Calculated properties

Ti3Cu4Sn2 (P-62m) | r2SCAN | nearest-neighbour Cu–Cu distance: 2.48 Å | closest Ti–Cu contact distance: 2.54 Å | closest Cu–Sn contact distance: 2.55 Å
KCa7Si3O12F3 (P31c) | r2SCAN | closest Si–O contact distance: 1.63 Å | closest Ca–F contact distance: 2.29 Å | closest Ca–O contact distance: 2.29 Å | closest K–F contact distance: 2.65 Å
CrFe2Pt (I-4m2) | r2SCAN | closest Cr–Fe contact distance: 2.64 Å | closest Fe–Pt contact distance: 2.64 Å
Rb4Sm3BiSe8 (R-3m) | r2SCAN+rVV10 | closest Sm–Se contact distance: 2.94 Å | closest Bi–Se contact distance: 2.96 Å | closest Rb–Se contact distance: 3.40 Å
Rb2TlNp2O7 (P-1) | r2SCAN+U | closest Np–O contact distance: 1.91 Å | closest Rb–O contact distance: 2.85 Å | closest Tl–O contact distance: 3.04 Å
Sc2Ti2Sb2N (I4/mmm) | r2SCAN | closest Ti–N contact distance: 2.09 Å | closest Sc–N contact distance: 2.31 Å | closest Ti–Sb contact distance: 2.96 Å
Sr3Cu2Zn2As4 (P-3m1) | r2SCAN | closest Cu–As contact distance: 2.45 Å | closest Zn–As contact distance: 2.55 Å | closest Sr–As contact distance: 3.14 Å
CaAg2 (Cmcm) | r2SCAN | nearest-neighbour Ag–Ag distance: 2.85 Å | closest Ca–Ag contact distance: 3.01 Å
Ba2Sr6IrPt (Fm-3m) | r2SCAN | closest Sr–Ir contact distance: 2.99 Å | closest Sr–Pt contact distance: 3.06 Å | closest Ba–Sr contact distance: 4.28 Å
VPdPt2 (I4/mmm) | r2SCAN | nearest-neighbour Pt–Pt distance: 2.73 Å | closest V–Pd contact distance: 2.73 Å
RbCu2RhCl8 (P-3) | r2SCAN+rVV10 | closest Cu–Cl contact distance: 2.17 Å | closest Rh–Cl contact distance: 2.34 Å | closest Rb–Cl contact distance: 3.46 Å
Ba3LaNb3O12 (R3m) | r2SCAN | closest Nb–O contact distance: 1.86 Å | closest La–O contact distance: 2.45 Å | closest Ba–O contact distance: 2.73 Å
CsZnBe3F9 (P-6c2) | r2SCAN | closest Be–F contact distance: 1.53 Å | closest Zn–F contact distance: 2.02 Å | closest Cs–F contact distance: 2.98 Å
La3Pd2Ge4 (C2/m) | r2SCAN | closest Pd–Ge contact distance: 2.47 Å | closest La–Ge contact distance: 3.25 Å | closest La–Pd contact distance: 3.25 Å
Mg2CrNb2O8 (C2/c) | r2SCAN+U | closest Nb–O contact distance: 1.84 Å | closest Mg–O contact distance: 1.98 Å | closest Cr–O contact distance: 2.01 Å
C4H8ClNO2S (P21/c) | r2SCAN+rVV10 | closest H–O contact distance: 0.98 Å | closest C–H contact distance: 1.08 Å | closest C–O contact distance: 1.30 Å | closest C–N contact distance: 1.34 Å | closest C–S contact distance: 1.69 Å | closest H–Cl contact distance: 2.09 Å
TaS4I (C2/c) | r2SCAN+rVV10 | nearest-neighbour S–S distance: 2.10 Å | closest Ta–S contact distance: 2.50 Å | nearest-neighbour I–I distance: 3.13 Å
Cs3(SeO4)F (I4/mcm) | r2SCAN | closest Se–O contact distance: 1.65 Å | closest Cs–F contact distance: 2.95 Å
Zr3Ti3N (Fd-3m) | r2SCAN | closest Zr–N contact distance: 2.32 Å | nearest-neighbour Ti–Ti distance: 2.70 Å
NaTlInCl6 (P-31c) | r2SCAN+rVV10 | closest In–Cl contact distance: 2.53 Å | closest Na–Cl contact distance: 2.81 Å | closest Tl–Cl contact distance: 2.82 Å
Y2CuSn6 (Cmmm) | r2SCAN | closest Cu–Sn contact distance: 2.72 Å | nearest-neighbour Sn–Sn distance: 2.95 Å | closest Y–Sn contact distance: 3.21 Å
LaY2As3 (Immm) | r2SCAN+rVV10 | closest Y–As contact distance: 2.91 Å | closest La–As contact distance: 2.98 Å
NaUO2Br2 (Amm2) | r2SCAN+U | closest U–O contact distance: 2.07 Å | closest U–Br contact distance: 2.84 Å | closest Na–Br contact distance: 2.93 Å
TiMoZn4 (F-43m) | r2SCAN | nearest-neighbour Zn–Zn distance: 2.45 Å | closest Mo–Zn contact distance: 2.88 Å | closest Ti–Zn contact distance: 2.89 Å
Sr5H(PO4)3 (P63/m) | r2SCAN | closest P–O contact distance: 1.54 Å | closest Sr–H contact distance: 2.42 Å | closest Sr–O contact distance: 2.49 Å
KCd(OCN)3 (Pnma) | r2SCAN | closest C–O contact distance: 1.18 Å | closest C–N contact distance: 1.19 Å | closest Cd–N contact distance: 2.25 Å | closest K–O contact distance: 2.73 Å
ZrNi5B2 (Immm) | r2SCAN | closest Ni–B contact distance: 2.01 Å | closest Zr–B contact distance: 2.65 Å
Y3Ir4P4 (Immm) | r2SCAN | closest Ir–P contact distance: 2.29 Å | closest Y–Ir contact distance: 3.00 Å | closest Y–P contact distance: 3.02 Å
Rb4InBr5 (I4) | r2SCAN+rVV10 | closest In–Br contact distance: 2.93 Å | closest Rb–Br contact distance: 3.40 Å
La2FePdGe4 (Amm2) | r2SCAN | closest Fe–Ge contact distance: 2.39 Å | closest Pd–Ge contact distance: 2.47 Å | closest La–Ge contact distance: 3.22 Å
K2TiSeS2 (Cmcm) | r2SCAN+rVV10 | closest Ti–Se contact distance: 2.34 Å | closest Ti–S contact distance: 2.39 Å | closest K–S contact distance: 3.17 Å
La6As5 (C2/m) | r2SCAN+rVV10 | closest La–As contact distance: 2.97 Å